Calculations on Mg2Rh5SiB2 (P4/mbm) with r2SCAN yield an avg. Bader charge (Mg) of 1.64 e, an avg. Bader charge (Rh) of -0.75 e, an avg. Bader charge (Si) of 0.63 e and an avg. Bader charge (B) of -0.07 e.
With r²SCAN+rVV10, we obtain for trigonal Rb2LuScS4 (P-3m1) an avg. Bader charge (Rb) of 0.79 e, an avg. Bader charge (Lu) of 1.99 e, an avg. Bader charge (Sc) of 1.90 e and an avg. Bader charge (S) of -1.37 e.
With r²SCAN+rVV10, we obtain for trigonal KBaInBr6 (P-31c) an avg. Bader charge (K) of 0.86 e, an avg. Bader charge (Ba) of 1.59 e, an avg. Bader charge (In) of 1.55 e and an avg. Bader charge (Br) of -0.67 e.
With r2SCAN, we obtain for orthorhombic V3InC (Cmcm) an avg. Bader charge (V) of 0.96 e, an avg. Bader charge (In) of -0.90 e and an avg. Bader charge (C) of -1.97 e.
Calculations on RbMgAsO4·6H2O (Pmn21) with r²SCAN+rVV10 yield an avg. Bader charge (Rb) of 0.90 e, an avg. Bader charge (Mg) of 1.78 e, an avg. Bader charge (H) of 0.64 e, an avg. Bader charge (As) of 2.80 e and an avg. Bader charge (O) of -1.32 e.
With r2SCAN, we obtain for tetragonal Zr6TiPd (I4/mmm) an avg. Bader charge (Zr) of 0.30 e, an avg. Bader charge (Ti) of 0.22 e and an avg. Bader charge (Pd) of -2.01 e.
With r2SCAN, we obtain for rhombohedral Ru3Sn2S2 (R-3m) an avg. Bader charge (Ru) of -0.04 e, an avg. Bader charge (Sn) of 0.74 e and an avg. Bader charge (S) of -0.68 e.
With r²SCAN+rVV10, we obtain for CrNbS5 (P21/m) an avg. Bader charge (Cr) of 1.40 e, an avg. Bader charge (Nb) of 1.89 e and an avg. Bader charge (S) of -0.66 e.
With r²SCAN+U, we obtain for triclinic Tb2Cu(SO4)2(TeO3)2 (P-1) an avg. Bader charge (Tb) of 2.32 e, an avg. Bader charge (Cu) of 1.27 e, an avg. Bader charge (Te) of 2.43 e, an avg. Bader charge (S) of 4.09 e and an avg. Bader charge (O) of -1.35 e.
Calculations on rhombohedral Gd3YO6 (R-3) with r2SCAN yield an avg. Bader charge (Gd) of 2.12 e, an avg. Bader charge (Y) of 2.20 e and an avg. Bader charge (O) of -1.43 e.
Calculations on Nb3V8Ru (R3m) with r2SCAN yield an avg. Bader charge (Nb) of 0.53 e, an avg. Bader charge (V) of -0.02 e and an avg. Bader charge (Ru) of -1.41 e.
Calculations on cubic NiHfF6 (Fm-3m) with r²SCAN+U yield an avg. Bader charge (Ni) of 1.57 e, an avg. Bader charge (Hf) of 2.94 e and an avg. Bader charge (F) of -0.75 e.
With r2SCAN, we obtain for tetragonal CaPd8Al4 (I4/mmm) an avg. Bader charge (Ca) of 1.43 e, an avg. Bader charge (Pd) of -1.05 e and an avg. Bader charge (Al) of 1.74 e.
Calculations on tetragonal Ba2US6 (P4_2/nmc) with r²SCAN+rVV10 yield an avg. Bader charge (Ba) of 1.50 e, an avg. Bader charge (U) of 2.09 e and an avg. Bader charge (S) of -0.85 e.
Calculations on Ti2CrNi (P4/mmm) with r2SCAN yield an avg. Bader charge (Ti) of 1.13 e, an avg. Bader charge (Cr) of -0.90 e and an avg. Bader charge (Ni) of -1.35 e.
Calculations on monoclinic Rb3Y2InS6 (C2/m) with r²SCAN+rVV10 yield an avg. Bader charge (Rb) of 0.80 e, an avg. Bader charge (Y) of 2.05 e, an avg. Bader charge (In) of 1.46 e and an avg. Bader charge (S) of -1.32 e.